Simulation summary

We ran HSE06 on LaSAt [R-3m] and found that its calculated band gap of the monolayer is 3.36 eV.
When RhNbS₄ [Pmn2₁, No. 31] is calculated with HSE06, the calculated band gap of the monolayer is 0.94 eV.